At the r2SCAN meta-GGA level, Ca2Ru3CuGe4 [P-4m2] shows a total magnetic moment per formula unit of 0.00 μB. At the r2SCAN meta-GGA level, Li3Sc3Ge2As [P-62m] (remark: the magnetic order is undecided) shows a total magnetic moment per formula unit of 0.71 μB. According to r2SCAN meta-GGA, ScNb7Ni2 [P4/mmm] has a total magnetic moment per formula unit of 0.00 μB. According to DFT (PBEsol), Fe4B3 [C2/c] has a total magnetic moment per formula unit of 6.19 μB. At the r²SCAN+U level, Na2CrO3 [C2/c] (remark: the magnetic order is undecided) shows a total magnetic moment per formula unit of 0.00 μB. According to r2SCAN meta-GGA, ZnNiGa2S4 [I-4] has a total magnetic moment per formula unit of 0.00 μB. According to HISS, CoPt3 [I4/mmm] has a total magnetic moment per formula unit of 3.78 μB. At the r²SCAN+rVV10 level, TlAgPbTe2 [R-3m] shows a total magnetic moment per formula unit of 0.00 μB. At the r2SCAN meta-GGA level, SrGaGe [P63/mmc] shows a total magnetic moment per formula unit of 0.00 μB. According to rSCAN, FePd [Pm-3m] (remark: not the ground state) has a total magnetic moment per formula unit of 3.57 μB. According to r2SCAN meta-GGA, Cs3LiCrO4 [C2/c] (remark: another spin order may be lower) has a total magnetic moment per formula unit of 2.00 μB. At the r²SCAN+U level, K3LiNiO4 [C2/c] shows a total magnetic moment per formula unit of 2.00 μB. At the r2SCAN meta-GGA level, Ba4AlTaO8 [P21/c] shows a total magnetic moment per formula unit of 0.00 μB. At the HSE06 hybrid DFT level, UB2C [R-3m] (remark: other calculations of this phase find no net moment) shows a total magnetic moment per formula unit of 2.03 μB. At the r²SCAN+rVV10 level, GeNb2Te4 [P21/c] shows a total magnetic moment per formula unit of 0.00 μB. At the HSE06+D3 level, MgIn2Se4 [R-3m] shows a total magnetic moment per formula unit of 0.00 μB. At the r²SCAN+rVV10 level, RbSi4(SeH)3Se7 [P1] shows a total magnetic moment per formula unit of 0.00 μB. According to r2SCAN meta-GGA, CoPd5Pb2Bi2Se4 [C2] has a total magnetic moment per formula unit of 1.66 μB. According to r2SCAN meta-GGA, BaMn2PAs [I4mm] (remark: other calculations of this phase find no net moment) has a total magnetic moment per formula unit of 4.13 μB. At the r2SCAN meta-GGA level, MnFe2Ga3 [Cmmm] (remark: other calculations of this phase find no net moment) shows a total magnetic moment per formula unit of 6.86 μB. At the r2SCAN meta-GGA level, BaAg2CuF8 [I-4] shows a total magnetic moment per formula unit of 0.92 μB. At the r2SCAN meta-GGA level, BiCu3S4 [Pmn21] shows a total magnetic moment per formula unit of 0.00 μB. At the r2SCAN meta-GGA level, CaCoF5 [Immm] shows a total magnetic moment per formula unit of 0.00 μB. According to TM, MnPtSe4 [C2/m] (remark: not the ground state) has a total magnetic moment per formula unit of 2.99 μB. According to vdW-DF3-opt2, ZrS3 [P21/m] has a total magnetic moment per formula unit of 0.00 μB. At the LAK level, Fe3HgC [Pm-3m] (remark: another spin order may be lower) shows a total magnetic moment per formula unit of 8.39 μB. According to HSE12, V2MnBr6 [C2/m] (remark: not the ground state) has a total magnetic moment per formula unit of 11.00 μB. At the r²SCAN+rVV10 level, La2GeI2 [Pmc21] shows a total magnetic moment per formula unit of 0.00 μB. According to DFT (PBE), BaSrCu8 [Cmcm] has a total magnetic moment per formula unit of 0.00 μB. At the r2SCAN meta-GGA level, BiFeO3 [R-3c] (remark: other calculations of this phase find no net moment) shows a total magnetic moment per formula unit of 5.00 μB. According to PBE+U, Ni2N2O7 [C2/m] has a total magnetic moment per formula unit of 0.00 μB. At the r²SCAN+U level, FeO(OH) [I212121] shows a total magnetic moment per formula unit of 0.00 μB.